* CuAu-ordered AlGaN2: PBEsol volume of the unit cell 43.66 Å³, number of formula units Z 1
* Hf4TiVN4 (space group Cm): HSE06 volume of the unit cell 253.8 Å³, number of formula units Z 2
* KCoS2 (space group R3m): PBEsol volume of the unit cell (hexagonal axes, Z = 3) 212.6 Å³
* Y3Au4In2 (space group Amm2): r2SCAN volume of the unit cell (Z = 2) 401.8 Å³
* TiMo3S2Se6 (space group P3m1): rev-vdW-DF2 volume of the unit cell 240.8 Å³, number of formula units Z 1
* SrZnO2 (space group I-42d): PBE volume of the unit cell 238.2 Å³, number of formula units Z 4
* PdF2 (space group Fm-3m): r2SCAN volume of the unit cell 146.5 Å³, number of formula units Z 4, volume per atom 12.21 Å³
* AlBP2 (space group P-4m2): PET-OMat-S (machine-learned potential) volume of the unit cell (4 atoms) 64.17 Å³
* Bi2RuFeO6 (space group C2/m): PBE volume of the unit cell (Z = 2) 256.3 Å³
* AlB3P4 (space group P-43m): PBEsol volume of the unit cell 109.4 Å³, number of formula units Z 1, volume per atom 13.68 Å³
* InAlN2 (space group P3m1): LDA volume of the unit cell 50.65 Å³, number of atoms in the cell 4, volume per atom 12.66 Å³
* BaFe2O4 (space group C2/c): r2SCAN volume of the unit cell 436.5 Å³, number of formula units Z 4
* InAl4As5 (space group Cc): r²SCAN+rVV10 volume of the unit cell 946.8 Å³, number of formula units Z 4, volume per atom 23.67 Å³
* MnIrCoNi5 (space group Pmmm): SevenNet-0 (machine-learned potential) volume of the unit cell 92.09 Å³, number of formula units Z 1
* rhombohedral perovskite KNbO3: PBE volume of the unit cell (hexagonal axes, Z = 3) 200.5 Å³
* YH3 (space group Pmmn): PBEsol volume of the unit cell (Z = 2) 68.06 Å³
* W7Co6 (space group R-3m): r2SCAN volume of the unit cell (hexagonal axes) 507.1 Å³, number of atoms in the cell 39, volume per atom 13.00 Å³
* CsHS (space group I4mm): HSE06 volume of the unit cell 206.6 Å³, number of formula units Z 2, volume per atom 34.43 Å³
* Sr2Cu2SnSe4 (space group R-3m): r2SCAN volume of the unit cell (hexagonal axes) 666.6 Å³, number of formula units Z 3, volume per atom 24.69 Å³
* NbTe (space group P-6m2): r2SCAN volume of the unit cell (Z = 1) 43.35 Å³
* TiPt6Ga (space group P4/mmm): r2SCAN volume of the unit cell 120.2 Å³, number of atoms in the cell 8
* Ca2Pd6Sn (space group P-3m1): PET-MAD-S 1.6 (machine-learned potential) volume of the unit cell 171.1 Å³, number of atoms in the cell 9, volume per atom 19.01 Å³
* Ta3TiMo2 (space group P4/mmm): PBEsol volume of the unit cell (6 atoms) 99.37 Å³
* HfZr2N4 (space group I-42d): PBE volume of the unit cell (Z = 4) 444.9 Å³
* CuO (space group P42/mmc): MACE-MPA-0 (machine-learned potential) volume of the unit cell (4 atoms) 44.76 Å³, volume per atom 11.19 Å³
* Pd2Ni2AsP (space group P4mm): PET-OMat-S (machine-learned potential) volume of the unit cell 82.21 Å³, number of formula units Z 1
* Sc5Ag4Al (space group P4/mmm): r²SCAN+SOC volume of the unit cell 198.3 Å³, number of atoms in the cell 10, volume per atom 19.83 Å³
* Ba3SrN4Br2 (space group P1): r2SCAN volume of the unit cell (10 atoms) 240.4 Å³
* AcHfN2 (space group R-3m): r2SCAN volume of the unit cell (hexagonal axes) 182.5 Å³, number of formula units Z 3
* InGa3N4 (space group R3m): SCAN+rVV10 volume of the unit cell (hexagonal axes) 296.3 Å³, number of formula units Z 3
* YNiZnSi2 (space group I-4m2): r2SCAN volume of the unit cell 156.6 Å³, number of atoms in the cell 10, volume per atom 15.66 Å³
* InGaP2 (space group Pmc21): PBE volume of the unit cell 188.1 Å³, number of atoms in the cell 8